Simulation summary

Ca2Pd2Si [Fdd2] was studied in r²SCAN, where its volume equals 21.0 Å^3/atom.
Within r²SCAN, Pt6FeCr [P4/mmm] is found to have a heat of formation of -0.32 eV/atom.
Within r2SCAN with spin–orbit coupling, Ga5FeSc3 [Amm2] is found to have a magnetization due to electron spin of 0.13 T.
Within r²SCAN, TiZrN [Pmmn] is found to have a Vzz(Zr) of 6.53 ×10²¹ V/m², a η of the EFG at Zr of 0.34, a Zr NQCC (absolute value) of 27.8 MHz, a highest ν_NQR(Zr) of 8.15 MHz, a Vzz(Ti) of -4.73 ×10²¹ V/m² and a η of the EFG at Ti of 0.19.
Within PET-OMat-S+D3(BJ) (machine-learned potential), germylpotassium [P21/m] is found to have a B0 of 12 GPa.
RuRhSr2O8 [P1] was studied in r2SCAN and HSE06 (remark: signs depend on the cell's orientation), where its d31 equals -0.6 pC/N, its d32 equals 1.5 pC/N, its d33 equals -1.4 pC/N, its d34 equals -0.2 pC/N, its d35 equals 0.5 pC/N and its d36 equals -3.4 pC/N.
AgNb4O13As [Cmcm] was studied in r²SCAN, where its ΔE_hull equals 6 meV/atom, its crystal binding energy relative to isolated atoms equals 6.00 eV/atom and its ρ_calc equals 4.61 g cm⁻³.
PdCoO2(0001) on an YOF(0001) substrate was studied in r2SCAN+rVV10, where its shortest distance across the interface equals 2.14 Å and its interfacial dipole equals 0.73 eV.
C12H15Cl2O4P [P21] was studied in r2SCAN+rVV10, where its volume equals 10.2 Å^3/atom.
Electrons in Ca5Al2Sb6 [Pbam] was studied in HSE06 with spin–orbit coupling, where its Seebeck coefficient at 300 K and a carrier concentration of 1e+18 cm⁻³ equals -472 uV/K, its Seebeck coefficient at 300 K and a carrier concentration of 1e+19 cm⁻³ equals -277 uV/K, its Seebeck coefficient at 300 K and a carrier concentration of 1e+20 cm⁻³ equals -100 uV/K and its Seebeck coefficient at 300 K and a carrier concentration of 1e+21 cm⁻³ equals -10 uV/K.
Within r2SCAN+rVV10, CuBaS3 [P21] is found to have a mean imaginary part of the interband dielectric function from 800 to 2500 nm of 6.4.
A H interstitial in Mg6GeO8 [Fm-3m] was studied in r2SCAN with HSE06 band edges (remark: further charges may be stable), where its free-to-bound emission linewidth at 300 K (hole capture in charge state -1) equals 0.81 eV.